stannite Cu2MnSnS4 [I-42m] | PBEsol | unit cell volume: 313.1 Å³ | number of formula units Z: 2 | volume per atom: 19.57 Å³
GeCSi2O8 [P3] | SevenNet-l3i5 (machine-learned potential) | unit-cell volume: 169.2 Å³ | number of formula units Z: 1
Ag3SCl [R3] | PBEsol | unit cell volume (hexagonal axes, 15 atoms): 306.8 Å³
ordered HgS0.25Se0.75 [Cm] | MACE-MPA-0 (machine-learned potential) | volume of the conventional unit cell (16 atoms): 481.1 Å³
BeMgZn2S4 [P-42m] | PET-OMat-S (machine-learned potential) | unit-cell volume: 154.5 Å³ | number of formula units Z: 1
wurtzite AlN | PBEsol | unit cell volume: 41.81 Å³ | number of formula units Z: 2
wurtzite GaP [P63mc] | PBEsol | cell volume V: 82.42 Å³ | number of formula units Z: 2
CdPtSn [F-43m] | r2SCAN | cell volume: 260.5 Å³ | number of formula units Z: 4
In4GeS3 [Pmmn] | PET-OMat-S (machine-learned potential) (remark: doubtful: it relaxed to a cell whose proportions differ from the given one's by over 8%) | unit cell volume: 440.4 Å³ | number of formula units Z: 2
Mg2GaPN4 [Pc] | r2SCAN | unit cell volume (16 atoms): 176.2 Å³
CsNaCl2 [R-3m] | PET-OMAD-S (machine-learned potential) | unit-cell volume (hexagonal axes): 363.9 Å³ | number of atoms in the cell: 12
Sr2NI [P63/mmc] | r2SCAN+rVV10 | unit cell volume: 212.7 Å³ | number of formula units Z: 2
AuCoS2 [P2/c] | r2SCAN50 | unit-cell volume: 132.9 Å³ | number of atoms in the cell: 8
Ca2Fe3RuSi2P2 [C2] | r2SCAN | unit cell volume: 301.0 Å³ | number of formula units Z: 2
WOs2C2 [P63/mmc] | r2SCAN | conventional cell volume: 109.7 Å³ | number of formula units Z: 2
MgBeSn2P4 [I-4] | HSE06 | cell volume V (16 atoms): 355.0 Å³
CdAgSb [F-43m] | PBEsol | cell volume V (Z = 4): 281.2 Å³
BaAg2CdSb2 [P21/m] | r2SCAN+rVV10 | cell volume: 321.2 Å³ | number of formula units Z: 2
Ca2Pd5Au2In [P4/mbm] | r2SCAN | cell volume V (Z = 2): 379.6 Å³ | volume per atom: 18.98 Å³
ZrIrRhIn [I-4m2] | r2SCAN | cell volume V: 135.9 Å³ | number of atoms in the cell: 8
CaMgScWO6 [Cm] | SevenNet-0 (machine-learned potential) | unit cell volume (Z = 2): 241.2 Å³
NaLiInGaS4 [C2] | r2SCAN | unit-cell volume: 373.5 Å³ | number of atoms in the cell: 16
Mg3CdS4 [P-43m] | r2SCAN | volume of the conventional unit cell: 186.6 Å³ | number of formula units Z: 1
Cu6SnWSe8 [F-43m] | PBEsol | unit cell volume (Z = 4): 1408 Å³
PtNi2 [I4/mmm] | PET-OMat-S (machine-learned potential) | conventional cell volume: 75.18 Å³ | number of atoms in the cell: 6
ferberite (FeWO4) [P2/c] | BEEF-vdW | unit cell volume: 137.4 Å³ | number of atoms in the cell: 12
In3B2As5 [Imm2] | MS0 | unit cell volume (Z = 2): 432.0 Å³
Ag2Ni5 [I4/mmm] | PBEsol | conventional cell volume (14 atoms): 170.4 Å³
cotunnite-type PbBr2 [Pnma] | LDA | cell volume V (Z = 4): 338.0 Å³
KPt4Ga4 [I422] | r2SCAN | volume of the conventional unit cell (18 atoms): 357.3 Å³
YUSe5 [P42mc] | r2SCAN | unit cell volume (Z = 2): 321.7 Å³
HoCoGe3 [Cmmm] | r2SCAN | cell volume (20 atoms): 353.0 Å³